Crystal & Space group & Method & Result \\
\hline
Pt5TiSi & P4/mmm, tetragonal & GGA-PBEsol & formation energy per atom -0.87 eV atom⁻¹ \\
B1 BiY & - & GGA-PBE & theoretical density 7.79 g cm⁻³; energy relative to competing phases -229 meV per atom; cohesion energy 4.28 eV atom⁻¹; D(EF) 0.148 per eV per atom \\